DFT results

compound & space group & theory & result \\
\hline
Cu$_{16}$Mg$_{7}$PtSi$_{8}$Se$_{24}$S$_{8}$ & Cm, No. 8 & r²SCANh & cell volume V 2676 Å³; number of formula units Z 2 \\
Sr$_{2}$ZnSiS$_{5}$ & P2$_{1}$/c, No. 14 & r²SCAN & cell volume V 853.9 Å³; number of atoms in the cell 36 \\
MgZr$_{3}$As & Pm$\bar{3}$m, No. 221 & MS1 & volume of the conventional unit cell (5 atoms) 126.5 Å³ \\
TaPd & P4/mmm, No. 123 & SG4 & unit cell volume (Z = 1) 31.57 Å³ \\